DFT results

HSE06 hybrid DFT run on GaLi3I4 (I4/mmm) finished: calculated energy band gap = 2.2 eV
r2SCAN meta-GGA run on Sn2Pd2Mg3 (C2/m) finished: cell volume per atom = 20 A^3/atom
HSEsol+SOC run on PbNiTh (F-43m), (110) surface, 11.6 Å film (remark: doubtful: it includes the strain energy of another functional's geometry) finished: surface energy σ = 1.5 J/m^2
r2SCAN+rVV10 run on Y2SiCl2 (P-3m1), at 600 K finished: frequency at 50% cumulative lattice thermal conductivity for 100 nm grains = 78 cm^-1, frequency at 90% cumulative lattice thermal conductivity for 100 nm grains = 154 cm^-1
r2SCAN meta-GGA run on Au4Pd3Zr2 (C2/m) finished: interband part of Im ε(ω) at a photon energy of 3 eV = 19, interband part of Im ε(ω) at a photon energy of 5 eV = 8.5
r2SCAN+rVV10 run on In2SrAs2 (P6_3/mmc) finished: minimum r2SCAN+vdW frequency of the Γ-point optical and cell-doubling zone-boundary phonons = 21 cm^-1
HSE06 hybrid DFT run on C16H18Cl2N2O10Pd (P-1) finished: calculated energy band gap = 3.8 eV
r2SCAN+rVV10 run on MgSr2Br6 (P2_1/c) finished: hole mass 13° off the c-axis = 0.99 m_0, hole effective mass along b = 3.1 m_0, hole effective mass at 13° from the a* axis = 3.4 m_0
GGA-PBEsol run on Ga8IrCu3 (Pm-3m) (remark: without LO-TO splitting) finished: ω_max(Γ) = 221 cm^-1
r2SCAN+rVV10 run on AlCa3Sb3 (Pnma) finished: bulk elastic modulus = 43 GPa [observed: bulk modulus = 39.1 GPa (speed of sound)]
r2SCAN+rVV10 run on C9H11N3O4 (P2_1) finished: effective mass of electrons = 7.50 m_0
r2SCAN meta-GGA run on K2Be2Si6O15 (Cmc21) (remark: signs depend on the cell's orientation) finished: piezoelectric stress constant (e15) = 0.02 C/m2, piezoelectric stress constant (e24) = 0.22 C/m2, piezoelectric stress constant (e31) = -0.01 C/m2, piezoelectric stress constant (e32) = 0.06 C/m2, piezoelectric stress constant (e33) = -0.10 C/m2
r2SCAN meta-GGA run on Ti3Te (Pm-3m) finished: Ti 3d contribution to N(E_F) in states per eV per Ti atom = 1.02, Te 5s contribution to N(E_F) in states per eV per Te atom = 0.007, Te 5p contribution to N(E_F) in states per eV per Te atom = 0.042
vdW-DF3-opt2 run on Al4RhIr (C2/m), (010) surface, 7.1 Å film finished: mean density of states in a window of roughly ±0.2 eV centred on E_F = 0.391 states/eV per atom
r2SCAN meta-GGA run on CuDyOSe (P4/nmm) finished: gravimetric heat capacity at constant volume (298 K) = 0.278 kJ/(kg K)
r2SCAN meta-GGA run on CsCl-type CoSc finished: max. atomic moment = 1.18 μ_B, magnetisation μ_0M = 0.00 T, absolute spin polarisation at the Fermi level = 0.00 %